USbSe4 in C2/m was studied in r2SCAN+rVV10, where its E_hull equals 52 meV atom⁻¹, its atomization energy per atom equals 4.12 eV atom⁻¹, its density ρ equals 6.37 g/cm^3 and its ΔHf (incl. SOC) equals -0.864 eV atom⁻¹.

CsRb2HgF5 in I4/mcm was studied in r²SCAN, where its E_hull equals 64 meV atom⁻¹, its atomization energy per atom equals 3.22 eV atom⁻¹, its density ρ equals 5.18 g/cm^3 and its ΔHf (incl. SOC) equals -2.441 eV atom⁻¹.

NiV3O8 in P1 was studied in r2SCAN+U, where its E_hull equals 51 meV atom⁻¹ and its density ρ equals 4.12 g/cm^3.

Within r2SCAN+rVV10, Bi2Sn2S5 in P-3m1 is found to have an E_hull of 58 meV atom⁻¹, an atomization energy per atom of 3.47 eV atom⁻¹, a density ρ of 5.94 g/cm^3 and a ΔHf (incl. SOC) of -0.355 eV atom⁻¹.

Ag2FeCrO4 in P-3m1 was studied in r2SCAN+U, where its E_hull equals 2 meV atom⁻¹ and its density ρ equals 6.57 g/cm^3.

AgCu2PSe4 in I-42m was studied in r²SCAN, where its E_hull equals 0.0 meV atom⁻¹, its atomization energy per atom equals 3.21 eV atom⁻¹ and its density ρ equals 5.55 g/cm^3.

Within r²SCAN, Fr2NaAcF6 in Fm-3m is found to have an E_hull of 36 meV atom⁻¹, a density ρ of 6.36 g/cm^3 and a ΔHf (incl. SOC) of -3.488 eV atom⁻¹.

Within r²SCAN, La2Mo2O9 in P1 is found to have an E_hull of 18 meV atom⁻¹, an atomization energy per atom of 6.31 eV atom⁻¹ and a density ρ of 5.49 g/cm^3.